First-principles data

r²SCAN+DMFT at 600 K with a fixed double counting gives Fe4Al3Si (space group P4/mmm) a magnetic-ion contribution to the states at the poorer edge of the DMFT gap (0 if there is no gap or a wide band sets it) of 0.00 % and an average long-lived magnetic moment of the Fe atoms from DMFT of 0.69 μB.
r²SCAN+DMFT at 600 K with U = 3 eV and a fixed double counting gives Ca2PtSi2 (space group C2/m) (u: 3.0, double counting: fixed, bands: r2scan, kelvin: 600) a magnetic-ion contribution to the states at the poorer edge of the DMFT gap (0 if there is no gap or a wide band sets it) of 0.00 %.
PBEsol+DMFT at 600 K with a fixed double counting gives Cr5Sn (space group P-3m1) (double counting: fixed, bands: pbesol, kelvin: 600) a magnetic-ion contribution to the states at the poorer edge of the DMFT gap (0 if there is no gap or a wide band sets it) of 0.00 %.
PBEsol+DMFT at 600 K with J = 0.78 eV and a fixed double counting gives LuCrCoSi2 (space group P4/nmm) (j: 0.78, double counting: fixed, bands: pbesol, kelvin: 600) a magnetic-ion contribution to the states at the poorer edge of the DMFT gap (0 if there is no gap or a wide band sets it) of 0.00 %.
PBEsol+DMFT at 600 K with a fixed double counting gives CrGe2 (space group Pnma) (double counting: fixed, bands: pbesol, kelvin: 600) a magnetic-ion contribution to the states at the poorer edge of the DMFT gap (0 if there is no gap or a wide band sets it) of 0.00 %.
PBEsol+DMFT at 600 K predicts that CuB2O4 (space group I-42d) (double counting: following, bands: pbesol, kelvin: 600) has a magnetic-ion contribution to the states at the poorer edge of the DMFT gap (0 if there is no gap or a wide band sets it) of 35 %.
PBEsol+DMFT at 600 K with a fixed double counting predicts that Fe3Co2Ga3 (space group R3m) has a magnetic-ion contribution to the states at the poorer edge of the DMFT gap (0 if there is no gap or a wide band sets it) of 0.00 % and an average long-lived magnetic moment of the Fe atoms from DMFT of 1.43 μB.
PBEsol+DMFT at 600 K with a fixed double counting predicts that Fe5Ge (space group P-3m1) has a magnetic-ion contribution to the states at the poorer edge of the DMFT gap (0 if there is no gap or a wide band sets it) of 0.00 % and an average long-lived magnetic moment of the Fe atoms from DMFT of 1.65 μB.
r²SCAN+DMFT at 600 K predicts that KGe2V3O9 (space group P63/mmc) has a magnetic-ion contribution to the states at the poorer edge of the DMFT gap (0 if there is no gap or a wide band sets it) of 88 %.
r²SCAN+DMFT at 600 K with a fixed double counting gives Ni2Pd11Sn3 (space group P4/mmm) (double counting: fixed, bands: r2scan, kelvin: 600) a magnetic-ion contribution to the states at the poorer edge of the DMFT gap (0 if there is no gap or a wide band sets it) of 0.00 %.
r²SCAN+DMFT at 600 K with a fixed double counting predicts that NbCr2AlC2 (space group P63/mmc) (double counting: fixed, bands: r2scan, kelvin: 600) has a magnetic-ion contribution to the states at the poorer edge of the DMFT gap (0 if there is no gap or a wide band sets it) of 0.00 %.
r²SCAN+DMFT at 600 K with a fixed double counting gives Mg3CrTi2N6 (space group P2/c) (double counting: fixed, bands: r2scan, kelvin: 600) a magnetic-ion contribution to the states at the poorer edge of the DMFT gap (0 if there is no gap or a wide band sets it) of 0.00 %.
r²SCAN+DMFT at 600 K predicts that beta-dimolybdenum nitride has a magnetic-ion contribution to the states at the poorer edge of the DMFT gap (0 if there is no gap or a wide band sets it) of 0.00 %.
PBEsol+DMFT at 600 K with a fixed double counting predicts that TiRe3 (space group P63/mmc) has a magnetic-ion contribution to the states at the poorer edge of the DMFT gap (0 if there is no gap or a wide band sets it) of 0.00 %.
PBEsol+DMFT at 600 K with J = 0.6 eV and a fixed double counting gives Co4Pd12S7 (space group I-43m) (j: 0.6, double counting: fixed, bands: pbesol, kelvin: 600) a magnetic-ion contribution to the states at the poorer edge of the DMFT gap (0 if there is no gap or a wide band sets it) of 0.00 %.